Computed values

Compound  Space group  Method  Remark  Result
Sc2SbS  Pnma  r2SCAN  -  modulus of elasticity in shear 52.4 GPa; E-modulus 130 GPa; Poisson ratio (ν) 0.24; D_calc 4.58 g cm⁻³; bulk modulus B 82.3 GPa; elastic anisotropy (universal index) 0.25
amorphous Ba2Nb2O7 on GaN  -  r2SCAN with hybrid band edges  a learned potential made the glass; this method failed a lab check: barrier for electrons  CBO (insulator relative to the semiconductor) 1.657 eV
orthorhombic AgSb5O13  Cmcm  r2SCAN  -  hole effective mass along the c axis 6.8 m_e; mh* along a 20 m_e; hole effective mass along b 26 m_e
orthorhombic La3TaO7(001) grown on cubic AlP(110)  -  r2SCAN+rVV10  -  work of interfacial separation 1.85 J m⁻²; shortest distance across the interface 1.80 angstrom; dipole-induced potential shift at the interface -2.37 eV